1. Ce2Fe17C3 in R-3m: DFT-r2SCAN avg. Bader vol. (Ce) 18.2 Å^3, avg. Bader vol. (Fe) 12.5 Å^3, avg. Bader vol. (C) 10.3 Å^3
2. Sc2Se3 (scandium(III) selenide) in P-3m1, freestanding sheet, 2 monolayers: r2SCAN+D3(BJ) cleavage energy 0.30 J m-2
3. ZnCr2O(PO4)2 in Pnma: r2SCAN+U principal EFG component Vzz at the Zn site 1.26 ×10²¹ V/m², ηQ(Zn) 0.01, modulus of the zinc nuclear quadrupole coupling e²Qq/h 3.71 MHz, highest-frequency Zn NQR line 1.11 MHz
4. Ti4BCl6 in P-421m: DFT-HSE06 theoretical direct band gap 0.71 eV
5. P21/c As2Se3(010) on F-43m SiC(110): r2SCAN+rVV10 with HSE06 band edges VBM of As2Se3 relative to SiC 0.81 eV, CBM of As2Se3 relative to SiC 0.55 eV
6. Sc5AgZn4 in P4/mmm: DFT-r2SCAN 400–700 nm absorption cross section per volume of a sphere in water in the small-particle limit 20 μm²/μm³, 700–1350 nm absorption cross section per volume of a sphere in water in the small-particle limit 8.1 μm²/μm³
7. ZnAlON in Pmc21, electrons: r2SCAN with spin–orbit coupling maximum PF/τ at 300 K 2.2 ×10¹⁰ W/(m K² s), maximum PF/τ at 600 K 6.0 ×10¹⁰ W/(m K² s), maximum PF/τ at 900 K 11 ×10¹⁰ W/(m K² s)
8. AgIn2PSe2 in I-4m2: r2SCAN+rVV10 G 17.0 GPa, elastic modulus 46.5 GPa, Poisson's ratio 0.37, ρ_calc 5.42 g/cm3, bulk modulus B 58.8 GPa, universal anisotropy index (5G_V/GR + KV/KR − 6) 0.69
9. In5As2Sb3 in R-3m: PET-OMAD-S (machine-learned potential) wavenumber of the lowest-lying optical phonon at the Brillouin zone centre (negative if imaginary) 37.27 1/cm
10. MnNi2Cu in P4/mmm: r2SCAN with spin–orbit coupling orbital moment of Ni for c-axis magnetisation 0.040 Bohr magnetons, orbital moment of Cu for c-axis magnetisation 0.004 Bohr magnetons, orbital moment of Ni for a-axis magnetisation 0.038 Bohr magnetons, orbital moment of Cu for a-axis magnetisation 0.002 Bohr magnetons
11. Ti2PtAl3 in Cmmm: DFT-r2SCAN slope of ln(magnetic moment) vs. ln(volume) 2.30, bulk modulus B 144 GPa
12. LaAu10Bi in Pmmm: DFT-r2SCAN bismuth 6s occupation number per atom 2.0, occupied Bi 6s band center relative to the Fermi level -10.93 eV, bismuth 6p occupation number per atom 3.3, occupied Bi 6p band center relative to the Fermi level -2.55 eV
13. Ti2NbSi in P4/mmm: DFT-r2SCAN orbital-resolved DOS at EF for Ti 3d (eV⁻¹ per Ti atom) 0.77, orbital-resolved DOS at EF for Nb 4d (eV⁻¹ per Nb atom) 0.71, orbital-resolved DOS at EF for Si 3p (eV⁻¹ per Si atom) 0.12
14. Nb2S9 in P-1, P on S's site, site 2i at 0.01 0.58 0.79, in the growth that favours it most: r2SCAN+rVV10 with HSE06 band edges energy of defect formation with the Fermi level at the gap centre 0.98 eV
15. NiPd3Ga2 in Ibam: DFT-r2SCAN interband part of Im ε(ω) at a photon energy of 3 eV 12, interband part of Im ε(ω) at a photon energy of 5 eV 7.8
16. K3EuGe2O7 in P6_3/mmc: DFT-r2SCAN electron density-of-states effective mass 3.1 m_0, effective conduction band density of states (300 K) 1.4e+20 per cm³, energy difference from the first conduction band to the next with the same spin 0.00 eV, energy offset to the CBM of the other spin channel 2.69 eV, effective mass (holes) 19 m_0, effective hole mass for density of states calculations 16 m_0
17. Fe2Rh3Ir5 in C2/m: DFT-r2SCAN density of states at the Fermi level with spin-orbit coupling 0.83 per eV per atom, spin-orbit-corrected cohesive energy E_coh 5.78 eV atom⁻¹
18. Y3Pd in Pnma: DFT-r2SCAN slope of ln(magnetic moment) vs. ln(volume) 1.26, bulk modulus B 53.2 GPa
19. YBiO3 in C2/m, negative charge carriers (e⁻): r2SCAN with spin–orbit coupling S at carrier concentration 1e+18 cm⁻³ and T = 600 K -639 uV/K, S at carrier concentration 1e+19 cm⁻³ and T = 600 K -441 uV/K, S at carrier concentration 1e+20 cm⁻³ and T = 600 K -248 uV/K, S at carrier concentration 1e+21 cm⁻³ and T = 600 K -95 uV/K
20. ScTi2N3 in I4/mmm, (110) slab: DFT-r2SCAN WF 2.47 eV
21. YMnW2O8 in P1: DFT-HSE06 maximum absolute local magnetic moment on Mn (atomic-sphere integration) 4.09 Bohr magnetons, maximum absolute local magnetic moment on W (atomic-sphere integration) 0.33 Bohr magnetons
22. Nd3Ni13B2 in P6/mmm: DFT-HSE06 (remark: 4f moments left out) m_spin(Ni) 0.81 Bohr magnetons
23. PtPdTe3Se in P3m1: DFT (LDA) cell volume per atom 22.7 Å³ per atom
24. Li3YBr6 in C2: r2SCAN+rVV10 mean Bader charge on lithium atoms 0.91 e, mean Bader charge on yttrium atoms 2.09 e, mean Bader charge on bromine atoms -0.80 e